Computed values

* Cs2Nd2PaS6 (C2/m, monoclinic): r2SCAN+rVV10 site-projected moment m(Pa), neglecting 4f moments 0.89 Bohr magnetons